First-principles data

| crystal | space group | case | method | remark | electron effective mass [m₀] |
|---|---|---|---|---|---|
| orthorhombic GeO4W | Pnna | - | TASK | - | 1.88 |
| monoclinic I4KP | C2 | - | r²SCAN+rVV10 | - | 1.80 |
| orthorhombic BeSSeTe2Zn3 | Pmm2 | - | optB88-vdW | - | 0.14 |
| hexagonal LiSbSr | P-6m2 | - | MVS | - | 0.62 |
| orthorhombic BiNbO4 | Cmc21 | -1% [100] uniaxial strain | DFT-PBEsol | doubtful | 0.77 |
| NpF4 | C2/c | - | DFT-r2SCAN | - | 25.00 |
| triclinic Au2F5 | P-1 | - | DFT-r2SCAN | - | 3.10 |
| monoclinic DySe6Tl3Y2 | C2/m | - | r²SCAN+rVV10 | - | 0.77 |
| monoclinic PtS6SnZr | Cm | 2D form, 1 layer thick | DFT-HSE06 | - | 0.84 |
| orthorhombic CHKN2 | P212121 | - | r²SCAN+rVV10 | - | 0.64 |
| monoclinic C22H18B2 | P21/c | - | HSE06+D3 | doubtful | 3.62 |
| monoclinic C10H10F6ClN2P | C2/m | +1.5% [100]/[010] shear strain | r²SCAN+D3(BJ) | doubtful | 3.46 |
| monoclinic Ho2O6S | C2/c | - | DFT-r2SCAN | - | 1.10 |
| cubic MgMo5S8 | F-43m | - | DFT-HSE06 | doubtful | 0.94 |
| monoclinic BrCl3Pt | Cc | - | r²SCAN+rVV10 | - | 3.50 |
| orthorhombic Br2CaO4 | Ccce | - | BLYP+D3(BJ) | - | 0.71 |
| rhombohedral AuBi2K4Rb | R-3m | - | MS1 | - | 0.16 |
| orthorhombic Ag2DyErTe4 | Cmm2 | - | r²SCAN+rVV10 | - | 0.54 |
| triclinic C9H15N3O6S | P-1 | - | r²SCAN+rVV10 | - | 3.60 |
| KLiMnS2 | I-4m2 | - | DFT-r2SCAN | - | 2.50 |
| monoclinic Co3Li5O8 | C2/m | - | r²SCAN+U | - | 31.00 |
| monoclinic S3Zr | P21/m | - | r²SCAN+D3(BJ) | - | 0.80 |
| cubic Ba6S8Sn | Fm-3m | - | DFT-PBEsol | - | 0.41 |
| monoclinic As2Cu2O10U | C2/m | - | DFT-r2SCAN | - | 4.60 |